DFT results

| Formula | Space group | Case | Theory | Result |
|---|---|---|---|---|
| Zn₂Ca₂SrSi₂ | R3̄m | - | r2SCAN+rVV10 | formation enthalpy -0.4 eV/atom |
| BaSI | C2/m | - | diffusion Monte Carlo on cohesion (with LDA's fixed nodes) | cohesive energy E_coh from diffusion quantum Monte Carlo 3.95 eV/atom |
| In₅CsS₈ | C2/m | at a temperature of 300 K | r2SCAN meta-GGA | κ_lat 0.73 W/mK; lattice thermal conductivity without isotope scattering 0.74 W/mK; lattice thermal conductivity at a crystallite size of 100 nm 0.69 W/mK; lattice thermal diffusivity α_L 0.46 mm²/s; volumetric heat capacity at constant volume 1.58 MJ/(m³ K); mode-heat-capacity-weighted average anharmonic linewidth as a percentage of frequency 7.2 |
| Cu2GaAlTe4 | I-42m | holes | HSE06 with spin–orbit coupling | thermoelectric power at 600 K and a carrier density of 1e+18 cm⁻³ 535 μV K⁻¹; thermoelectric power at 600 K and a carrier density of 1e+19 cm⁻³ 340 μV K⁻¹; thermoelectric power at 600 K and a carrier density of 1e+20 cm⁻³ 164 μV K⁻¹; thermoelectric power at 600 K and a carrier density of 1e+21 cm⁻³ 62 μV K⁻¹ |
| HfTl₂I₄Cl₂ | C2/m | - | r2SCAN+rVV10 shifted to the HSE06 gap | refractive index n (λ → ∞) 2.28; electronic part of the relative permittivity (ε_el) 5.19; refractive index at 589 nm 2.42; static electronic birefringence 0.075; birefringence at 589 nm 0.107; Abbe coefficient 11 |
| chalcopyrite SnMgSb₂ | - | at a temperature of 300 K | r2SCAN+rVV10 | frequency below which phonons contribute 50% of κ_L 26 1/cm; frequency below which phonons contribute 90% of κ_L 56 1/cm |
| PtRh₃La₄ | Pmm2 | - | r2SCAN meta-GGA | calculated SOC-corrected band gap 0.00 eV |
| Sn₄Ti₇ | R3̄m | tin-119 Mössbauer spectra | r2SCAN meta-GGA | site-averaged isomer shift δ_IS (CaSnO₃ or SnO₂ reference) 1.71 mm/s |
| HfCrTe | P4/nmm | double counting: fixed, bands: r2scan, kelvin: 600 | r2SCAN+DMFT at 600 K with a fixed double counting, paramagnetic | PM-state E_gap (DMFT) 0.0 eV; largest long-lived local moment along one axis in paramagnetic DMFT 2.38 Bohr magnetons; max. local √⟨m_z²⟩ (DMFT) 3.05 Bohr magnetons |
| Rh₂GeP | P2₁/c | - | r2SCAN meta-GGA | P 3p orbital occupancy per atom 3.3; band center ε_3p − E_F of occupied P states -5.26 eV |
| CaLiN | Pnma | - | r2SCAN meta-GGA | electric field gradient V_zz at Li 0.41 ×10²¹ V/m²; asymmetry parameter of the electric field gradient at Li 0.16; Li quadrupolar coupling constant C_Q (absolute value) 0.396 MHz; highest Li NQR frequency 0.199 MHz; electric field gradient V_zz at Ca -3.27 ×10²¹ V/m²; asymmetry parameter of the electric field gradient at Ca 0.22 |
| calcite-type AlBO₃ | R3̄c | temperature: 300, grain: 20, mass of: Al, mass: 58.9 | Boltzmann equation in r2SCAN, with Al's mass set to 58.9 | κ_l,avg (T = 300 K, grain size 20 nm, BTE/r2SCAN, mass of one species altered) 9.46 W/mK |